DFT results

| Compound | Symmetry | Theory | Main component Vzz of the EFG tensor at Mo [×10²¹ V/m²] | ηQ(Mo) | abs(CQ) for Mo [MHz] | Highest NQR transition frequency for Mo [MHz] |
|---|---|---|---|---|---|---|
| tetragonal Ac3MoN5 | I4/mcm, tetragonal | r2SCAN meta-GGA | -2.23 | 0.00 | 1.18 | 0.355 |